First-principles data

Compound; Symmetry; Theory; States at the Fermi level per eV per atom of its element (Yb 5d); States at the Fermi level per eV per atom of its element (Yb 4f); States at the Fermi level per eV per atom of its element (Ag 4d); States at the Fermi level per eV per atom of its element (Ge 4s); States at the Fermi level per eV per atom of its element (Ge 4p)
YbAgGe; P-62m, no. 189; DFT (r2SCAN); 0.45; 3.77; 0.12; 0.016; 0.73